First-principles data

FeB-type GdCu | r²SCAN (remark: the magnetic order is undecided) | magnetic moment 3.97 μB per atom
NaInS2 (Cm) | r2SCAN+rVV10 | magnetic moment 0.00 μB per atom
hydrogen cyanide (Imm2) | r2SCAN+D4 | magnetic moment 0.00 μB per atom
HoThAl4 (P6/mmm) | r²SCAN (remark: 4f moments left out) | magnetic moment 0.00 μB per atom
Ni2PtP6 (P21/c) | r²SCAN | magnetic moment 0.00 μB per atom
Sc2(CN2)3 (P63/mcm) | r²SCAN | magnetic moment 0.00 μB per atom
RbMgAuSe2 (Cmme) | r²SCAN | magnetic moment 0.00 μB per atom
CuC4N3 (P1) | r2SCAN+D4 | magnetic moment 0.00 μB per atom
VPtTe4 (P2/m), under 6 GPa pressure | rev-vdW-DF2 | magnetic moment 0.26 μB per atom
MnCuP (Fddd) | r2SCAN+rVV10 | magnetic moment 0.00 μB per atom
Cs2PbF6 (P63mc) | r2SCAN+rVV10 | magnetic moment 0.00 μB per atom
sodium metaborate (R-3c) | r²SCAN | magnetic moment 0.00 μB per atom
Mg3SbN (P63/mmc) | r2SCAN+rVV10 | magnetic moment 0.03 μB per atom
phosphorus sesquisulfide (R3m) | r2SCAN+rVV10 | magnetic moment 0.00 μB per atom
Mg3Ni2Si (Fd-3m) | r²SCAN | magnetic moment 0.00 μB per atom
KCo2F6 (P42/mmc) | r2SCAN+U | magnetic moment 0.11 μB per atom
Mg2RhH6 (Fm-3m) | GGA-PBE | magnetic moment 0.00 μB per atom
Ca4CoO5 (R-3m) | r²SCAN | magnetic moment 0.00 μB per atom
Pb3AsSe2 (P-3m1) | r²SCAN | magnetic moment 0.00 μB per atom
EuTmCuTe3 (Cmcm) | GGA-PBE (remark: 4f moments left out) | magnetic moment 1.17 μB per atom
Gd2Pd2Pb (P4/mbm) | r²SCAN | magnetic moment 0.00 μB per atom
CoGeWO6 (P42nm) | r2SCAN+U | magnetic moment 0.00 μB per atom
MnFeNbO6 (R3) | r2SCAN+U | magnetic moment 0.22 μB per atom
NaLi3O2 (P-4m2) | r²SCAN | magnetic moment 0.00 μB per atom